First-principles data

1L tin selenide in contact with vanadium(100) was studied in r2SCAN+rVV10 (remark: the sheet didn't stay whole), where its unrelaxed work of separation equals 4.467 J/m², its work function of the contact equals 3.880 eV and its change of vacuum level on adding the sheet equals 0.708 eV.

tetragonal Tl9ScTe6 (space group I4/m) was studied in r2SCAN+rVV10, where its field gradient Vzz (Sc) equals -1.90 ×10²¹ V/m², its field gradient's asymmetry (Sc) equals 0.00, its quadrupole coupling size (Sc) equals 10.1 MHz and its highest NQR line (Sc) equals 2.17 MHz.

orthorhombic ScRhIrGa (space group Pmmm) was studied in DFT (r2SCAN), where its electrons per atom (filled shells, Ga 4s) equals 1.1, its band centre from the Fermi level (filled shells, Ga 4s) equals -7.80 eV, its electrons per atom (filled shells, Ga 4p) equals 2.3 and its band centre from the Fermi level (filled shells, Ga 4p) equals -3.88 eV.

Within hybrid DFT (HSE06), a missing zinc atom (V_Zn) in ilmenite-type zinc metastannate is found to have a transition level above valence band (+4/+3) of 0.32 eV, a transition level below conduction band (+4/+3) of 3.03 eV, a transition level above valence band (+3/+2) of 0.70 eV, a transition level below conduction band (+3/+2) of 2.66 eV, a transition level above valence band (0/-2) of 1.25 eV and a transition level below conduction band (0/-2) of 2.10 eV.